At the r2SCAN level, hexagonal Pr2O3 shows a specific heat at constant volume at 298 K of 0.318 J/(g K).
At the HSE06 level, interfacial selenium impurity on silicon lattice sites, Sc3Si5(11-20) on Si(001) (1.12×10¹⁴ per cm²) (remark: an idealized interface; the same calculation in r2SCAN failed its lab check) shows a ΔE vs. main interface site (Si site, Si interior) of 3.00 eV, an energy difference ΔE (substitutional site in the 3rd Si atomic plane minus main interfacial site) of 2.59 eV, an energy on the Si site in the third Sc3Si5 atomic layer relative to the main interface site of 0.00 eV and an energy for Si-site substitution in the Sc3Si5 interior with respect to the main interfacial site of 0.71 eV.
According to r2SCAN, CsCl-type AlIr (wavelength: 633, thickness: 10) has a minimum plasma energy over polarizations of 4.36 eV, a median-to-maximum ratio of the plasma frequencies along the three principal axes of 1, a spectral reflectance at 633 nm of 47 %, a localized surface plasmon resonance quality factor −ε_1/ε_2 at 633 nm of 0.00, a color coordinate L* of 72 and an a* value of 3.
At the PET-OMAD-S (machine-learned potential) level, Ga2AuZr (P4/mmm, tetragonal) shows a compression modulus of 117 GPa.
According to WC, CuLi4NCl2 (Immm, orthorhombic) (remark: doubtful: it includes the strain energy of another functional's geometry) has an E_f of -1.09 eV/atom.
According to PET-OMat-S (machine-learned potential), VIr2Zn (P4/mmm) (-1% biaxial strain in the (001) plane) has an E_strained − E_unstrained of 2.498 meV per atom and a mean biaxial stress (tension positive) of -2.919 GPa.
At the r2SCAN level, RbGd2CuS4 (Cmcm) (at 300 K) shows a κ_L along a of 4.4 W/(m K), a LTC along the b-axis of 2.3 W/(m K) and a LTC along the c-axis of 2.5 W/(m K).
At the r²SCAN+rVV10 level, BiCe2Rb3Te6 (C2/m, monoclinic) shows a m_e* along b of 30 m₀ and a m_e*[100] of 31 m₀.
At the r²SCAN+rVV10 level, InSbTe3 (P21/m) shows a V/N of 32.3 Å³/atom.
According to r2SCAN, MoCuSBr (P6_3/m, hexagonal) has a shear elastic modulus of 12 GPa and a modulus of elasticity in tension of 31 GPa.
At the HSE06, corrected for spin-orbit coupling level, antifluorite PbMg2 shows a calculated E_g of 0.00 eV.
At the r2SCAN level, Sn3Ni4MgY2 (P-4m2, tetragonal) shows an unscreened Drude ħω_p of 3.97 eV, a lowest bare plasma energy over all polarisations of 3.32 eV, a lowest plasmon energy ħω_pl of 14.46 eV, a localized surface plasmon resonance quality factor −ε_1/ε_2 at 633 nm of 0.43, a solar absorptance at zero transmittance of 42 % and a luminous transmittance of a 10 nm thick film of 43 %.
According to r²SCAN with HSE06 band edges, Si(110) with a Hf2Si overlayer, with segregated Ga (remark: this method failed its lab check) has an electron injection barrier of 0.48 eV and a hole injection barrier of 0.64 eV.
According to r2SCAN, LaNiCu2 (Cmcm) has an unscreened Drude ħω_p of 3.80 eV, a lowest bare plasma energy over all polarisations of 2.83 eV, a lowest plasmon energy ħω_pl of 11.80 eV, a solar absorptance at zero transmittance of 42 %, a luminous transmittance of a 10 nm thick film of 27 % and a spectral width of the indefinite-permittivity range of 0.00 eV.
At the r2SCAN level, GaCrV6 (Pm-3, cubic) shows a density of 6.71 g/cm3, an energy above the convex hull of competing phases of 32 meV per atom, a cohesive energy of 4.41 eV/atom and a density of states at the Fermi energy of 0.76 per eV per atom.
At the PBEsol level, Al2InScN4 (R3m, rhombohedral) (+0.5% biaxial strain in the (0001) plane) shows an E_strained − E_unstrained of 0.733 meV per atom and a mean biaxial stress (tension positive) of 2.608 GPa.